Computed values

At the DFT-HSE06 level, NaCl-type BaO shows a net moment per formula unit of 0.00 μB.

According to rev-vdW-DF2, PdThTe2 (P3m1) has a net moment per formula unit of 0.00 μB.

According to r2SCAN+U, NiMoO3 (R3c) has a net moment per formula unit of 0.00 μB.

At the DFT-r2SCAN level, HgPdO2 (C2/m) shows a net moment per formula unit of 0.00 μB.

At the DFT-r2SCAN level, Mn4CoSb2 (I4/mcm) shows a net moment per formula unit of 16.13 μB.

According to DFT-r2SCAN, Ta2FeAl3 (P63/mmc) has a net moment per formula unit of 0.00 μB.

At the DFT-HSE06 level, BaW2O6 (C2/m) shows a net moment per formula unit of 0.00 μB.

According to r2SCAN+rVV10, WAl2As4 (I-4) has a net moment per formula unit of 0.00 μB.